According to DFT-PBE, SnSi3O8 [P2/m] has a volume of the conventional unit cell of 109.1 Å³ and a number of formula units Z of 1. At the DFT-r2SCAN level, AuIn$_{2}$ [Fm-3m] shows a unit cell volume of 283.0 Å³ and a number of atoms in the cell of 12. According to DFT-r2SCAN, GaO [Immm] has a volume of the unit cell of 107.7 Å³, a number of atoms in the cell of 8 and a volume per atom of 13.47 Å³. According to DFT-PBEsol, Be$_{2}$SnPbBi$_{4}$ [I-4] has a volume of the conventional unit cell (16 atoms) of 492.7 Å³ and a volume per atom of 30.79 Å³. At the PET-MAD-S 1.6 (machine-learned potential) level, Ag3Al5 [P2/m] shows a conventional cell volume (Z = 1) of 130.7 Å³. At the r²SCAN+SOC level, GaAl$_{3}$N$_{3}$As [Cm] shows a conventional cell volume (16 atoms) of 213.0 Å³. At the DFT-PBEsol level, AlGaN$_{2}$ [Cm] shows a cell volume V (24 atoms) of 268.0 Å³. At the DFT-PBEsol level, Y$_{8}$CoAg$_{2}$ [C2/m] shows a unit cell volume (Z = 2) of 561.0 Å³ and a volume per atom of 25.50 Å³. At the DFT-PBE level, C$_{2}$Si$_{3}$ [R3m] shows a unit cell volume (hexagonal axes, 30 atoms) of 354.6 Å³. According to DFT-PBEsol, LuAg$_{2}$ [I4/mmm] has a unit-cell volume of 117.0 Å³ and a number of atoms in the cell of 6. At the PET-OMat-S (machine-learned potential) level, TaNbB2 [Cc] shows a unit cell volume (32 atoms) of 366.9 Å³. According to DFT-HSE06, ScInN$_{2}$ [Pna2$_{1}$] has a conventional cell volume (16 atoms) of 237.6 Å³.